LiCu3Ti2O6 (P63/mcm), window: 50 180
functional: r²SCAN+U
maximum zone-center phonon frequency without the nonanalytic correction: 772 1/cm

AgInGeS4 (I-4)
functional: r²SCAN+rVV10
maximum zone-center phonon frequency without the nonanalytic correction: 391 1/cm
position of the strongest IR band: 355 1/cm
strength of the most intense infrared absorption line normalised to the summed strength of all lines: 39 %
maximum IR mode intensity: 722 km/mol per formula unit
summed intensity of all IR-active modes per unit volume: 11.48 km/mol per Å³